Crystal & Symmetry & Method & Electron density of states mass [m_e] & Effective density of conduction states at 300 K [per cm³] & Distance to the next conduction band [eV] & Hole mass [m_e] & Hole density of states mass [m_e] & Effective density of valence states at 300 K [per cm³] \\
\hline
AgGaHg2Te4 & I-42m & r2SCAN+rVV10 & 0.025 & 9.7e+16 & 1.90 & 0.55 & 1.1 & 3e+19 \\